* Ac3 Al4 Sn2 [C2/m, monoclinic]: r2SCAN volume 28.7 Å³ per atom
* H2 Mg3 Mo2 O10 [P21/c, monoclinic]: r2SCAN electron density of states mass 14 m_e, effective density of conduction states at 300 K 1.3e+21 per cm³, distance to the next conduction band 0.00 eV, hole mass 6.9 m_e, hole density of states mass 9.3 m_e, effective density of valence states at 300 K 7.1e+20 per cm³
* cubic Mg2Ge, (111) in-plane biaxial strain of +2%, no out-of-plane cell relaxation: SevenNet-l3i5+D3(BJ) (machine-learned potential) energy relative to the unstrained cell 7.053 meV/atom, mean in-plane stress, positive in tension 2.523 GPa
* Hf1 O5 Y2 [C2/c, monoclinic]: r2SCAN elastic constant (C44) 51.4 GPa, elastic constant (C55) 65.3 GPa, elastic constant (C66) 70.0 GPa, elastic constant (C15) 21.1 GPa, elastic constant (C25) 13.9 GPa, elastic constant (C35) -28.6 GPa